Computed values

We ran r2SCAN+rVV10 on Na2SrTeI2 (P4/nmm) and found that its unit cell volume is 833.0 Å³, its number of formula units Z is 4 and its volume per atom is 34.71 Å³.
When Sn3CSi20 (P3m1) is calculated with MACE-MPA-0 (machine-learned potential), the unit cell volume (Z = 1) is 506.8 Å³ and the volume per atom is 21.12 Å³.
When CsRbHfI6 (F-43m) is calculated with MACE-MPA-0 (machine-learned potential), the unit cell volume is 1704 Å³ and the number of formula units Z is 4.
We ran r2SCAN+D3(BJ)-ATM+SOC on Ag2Te3 (R-3m) and found that its unit cell volume (hexagonal axes) is 383.4 Å³ and its number of formula units Z is 3.
When TiW4 (R-3m) is calculated with PBE, the unit cell volume (hexagonal axes, Z = 3) is 240.5 Å³.
We ran SevenNet-0 (machine-learned potential) on GeSnO4 (I4_1md) and found that its unit cell volume is 268.7 Å³ and its number of formula units Z is 4.
When grattarolaite (Fe3O3(PO4)) (R3m) is calculated with r2SCAN+U, the unit cell volume (hexagonal axes, Z = 3) is 383.8 Å³.
We ran r2SCAN on Pb4Bi (R-3m) and found that its unit cell volume (hexagonal axes, 15 atoms) is 470.7 Å³.
We ran PBEsol on BaMg2Bi2 (P-3m1) and found that its unit cell volume is 167.5 Å³ and its number of atoms in the cell is 5.
We ran r2SCAN on Li5AgTe3 (P-62m) and found that its unit cell volume (Z = 1) is 231.2 Å³.
When Hf5VFe4 (P4/mmm) is calculated with r2SCAN, the unit cell volume (Z = 1) is 160.8 Å³.
We ran PBEsol on Mo3Co5 (Cmmm) and found that its unit cell volume is 189.8 Å³ and its number of atoms in the cell is 16.
When MgZrSb (P4/nmm) is calculated with rSCAN, the unit cell volume (Z = 2) is 139.2 Å³ and the volume per atom is 23.21 Å³.
When La2TaNbO8 (C2) is calculated with SevenNet-0 (machine-learned potential), the unit cell volume is 341.1 Å³, the number of formula units Z is 2 and the volume per atom is 14.21 Å³.
We ran PW91 on TaAs2 (C2/m) and found that its unit cell volume (12 atoms) is 221.2 Å³ and its volume per atom is 18.43 Å³.
We ran SevenNet-l3i5 (machine-learned potential) on ordered Sc0.25Ga0.5Al0.25N (P-42m) and found that its unit cell volume (8 atoms) is 97.66 Å³.
When Fe2CoCu (Pmmm) is calculated with LDA, the unit cell volume (Z = 1) is 41.90 Å³.
We ran vdW-DF2 on SiN (Pnnm) and found that its unit cell volume (Z = 4) is 105.0 Å³.
We ran PBE on BaSrZr2O6 (P4/mmm) and found that its unit cell volume is 147.6 Å³ and its number of formula units Z is 1.
When Ba2AsCl (R-3m) is calculated with r2SCAN+rVV10, the unit cell volume (hexagonal axes) is 430.6 Å³ and the number of formula units Z is 3.
We ran r2SCAN on K2Te2 (P6_3/mmc) and found that its unit cell volume (Z = 2) is 336.8 Å³ and its volume per atom is 42.10 Å³.
When SrCuAlN (P4/nmm) is calculated with SevenNet-0 (machine-learned potential) (remark: doubtful: it relaxed to a cell whose proportions differ from the given one's by over 8%), the unit cell volume (Z = 2) is 140.7 Å³ and the volume per atom is 17.59 Å³.
We ran PET-MAD-S 1.6 (machine-learned potential) on Cs2CdHgCl6 (Fm-3m) and found that its unit cell volume is 1186 Å³ and its number of formula units Z is 4.
We ran PBE on YInGa4N6 (Cm) and found that its unit cell volume (Z = 2) is 319.8 Å³ and its volume per atom is 13.32 Å³.